Computed values

DFT (r2SCAN) run on orthorhombic Cu₅Ag [Cmmm] finished: CIE L* = 85, a* = 1, CIELAB b* = 9, C* (CIELAB color) = 9
r2SCAN+rVV10 run on monoclinic C₁₄H₁₂FeN₂O₆ [C2/c] finished: heat of formation = -0.35 eV/atom
DFT (r2SCAN) run on Sr2Zn7Al [P-4m2] finished: width of the photon-energy interval showing hyperbolic behaviour = 0.00 eV, C*_ab = 14, L* = 86.5, red–green coordinate a* = -7, b* value = 12, minimum plasma frequency over polarization directions = 4.65 eV
r2SCAN and r2SCAN+rVV10 run on monoclinic Ba₂SiSe₂S₂ [P2₁/m] finished: low-frequency dielectric constant = 10.5
MACE-MPA-0 (machine-learned potential) run on TaVMn2Co4 [P4/mmm] finished: volume per atom = 12.5 Å³ per atom
r2SCAN with spin–orbit coupling run on monoclinic K₃CeBr₇ [Cm] finished: spin-orbit-induced spin splitting in the valence band = 19 meV, valence-band spin-splitting strength α_v = 0.13 eV Å, spin splitting of the conduction band = 16 meV
r2SCAN+D3(BJ) run on rhombohedral In₅Al₃As₈ [R3m] finished: theoretical widest gap in the density of states around E_F = 0.761 eV, theoretical energy gap between occupied and unoccupied states = 0.761 eV
PBEsol+DMFT run on HfFeGa5 [P4/mmm] finished: largest long-lived d-shell local moment in the paramagnetic state = 0.249 μB, largest equal-time local magnetic moment of any d shell = 1.698 μB, effective mass enhancement = 1.217
r2SCAN+rVV10 run on monoclinic Sr₃Sc₂Bi₄ [C2/m] finished: volume per atom = 34.6 Å³ per atom
DFT (r2SCAN) run on Sr6N3H2Br [P-3m1] finished: E_hull = 4 meV/atom, cohesive energy of the solid = 3.61 eV/atom, D_calc = 4.21 g/cm^3
DFT (r2SCAN) run on tetragonal LaTaSi [P4/nmm] finished: theoretical band gap including spin-orbit coupling = 0.00 eV
r2SCAN+rVV10 run on rhombohedral Cs₃NbTeS₃ [R3m] finished: E_hull = 53 meV/atom, cohesive energy of the solid = 3.96 eV/atom, D_calc = 3.87 g/cm^3, formation enthalpy with spin-orbit coupling = -1.355 eV/atom
DFT (r2SCAN) run on interstitial F at the NiSi₀.₅Ge₀.₅(101̄)/Si₀.₅Ge₀.₅(111) interface, 1.88×10¹⁴ atoms/cm² (remark: another sort of site lies lower; the Fermi level reaches a band edge; a lone dopant may differ; an idealized interface; this method failed its lab check) finished: ΔΦ_Bn (doped − undoped) = 0.25 eV
DFT (r2SCAN) run on CrRuIr2 [Pmm2] finished: mean Bader atomic volume of chromium = 9.2 Å3, mean Bader atomic volume of ruthenium = 13.1 Å3, mean Bader atomic volume of iridium = 16.1 Å3
hybrid DFT (HSE06) run on amorphous HfO2, Se on O's site, mean over sites (remark: this method missed its lab check; a learned potential made the glass; only 1 of 6 sites gave a value) finished: vertical trap level above the valence band edge for q = 0 → -1 = 5.66 eV, vertical trap depth below the conduction band edge for q = 0 → -1 = 0.10 eV
hybrid DFT (HSE06) run on Li3PaBr8 [R-3m] finished: theoretical energy band gap = 2.59 eV